Q: What does PET-OMat-S (machine-learned potential) give for Co3 Cu1 Ru3 [R3m]?
A: The conventional cell volume (hexagonal axes) is 261.6 Å³ and the number of atoms in the cell is 21.

Task: estimate the r²SCAN+rVV10 result for Se3 Sn1 Tl1 [P1̄].
Answer: unit cell volume (10 atoms) 291.9 Å³

Task: estimate the r²SCAN+U result for As2 Cu1 Fe2 H2 O10 [P1̄].
Answer: conventional cell volume (17 atoms) 186.5 Å³

Task: estimate the bond-order (force field) result for Cd1 Te1 [I4/m].
Answer: volume of the unit cell 679.9 Å³, number of formula units Z 8 and volume per atom 42.50 Å³

Q: What does r2SCAN give for B1 W2 [I4/mcm]?
A: The volume of the conventional unit cell (Z = 4) is 147.1 Å³.

Q: What does PBE give for Ge1 In1 Sc1 Se4 [I4̄m2]?
A: The cell volume V (Z = 2) is 350.0 Å³ and the volume per atom is 25.00 Å³.

Q: What does r2SCAN give for As1 Nb1 P1 Ta1 [Cm]?
A: The volume of the conventional unit cell is 266.4 Å³ and the number of formula units Z is 4.

Q: What does r2SCAN give for N1 Ta1 [Pm3̄m]?
A: The unit-cell volume (Z = 3) is 75.66 Å³.

Q: What does r2SCAN give for Au1 In1 Sn1 [F4̄3m]?
A: The cell volume is 294.3 Å³ and the number of formula units Z is 4.

Task: estimate the PBEsol result for C3 N3 Ta5 Ti1 [Imm2].
Answer: volume of the conventional unit cell (24 atoms) 277.1 Å³ and volume per atom 11.55 Å³

Task: estimate the PBEsol result for Sr2Ge [Pnma].
Answer: volume of the unit cell 391.2 Å³, number of atoms in the cell 12 and volume per atom 32.60 Å³

Q: What does r2SCAN give for BeP2N4 [Fd-3m]?
A: The cell volume V (56 atoms) is 423.4 Å³.

Q: What does HSE06 give for H4 In4 K1 P4 Rb3 [R3m]?
A: The unit cell volume (hexagonal axes) is 1187 Å³ and the number of formula units Z is 3.

Q: What does r²SCAN+SOC give for Al1 Ru1 Ta1 [Cmcm]?
A: The unit-cell volume (12 atoms) is 188.2 Å³ and the volume per atom is 15.68 Å³.

Task: estimate the r2SCAN result for Al3 Ge2 Pt6 Si1 [P2₁].
Answer: cell volume (24 atoms) 377.5 Å³ and volume per atom 15.73 Å³

Task: estimate the r2SCAN result for Ge1 N4 Si1 W1 [R3m].
Answer: unit cell volume (hexagonal axes, 21 atoms) 232.7 Å³ and volume per atom 11.08 Å³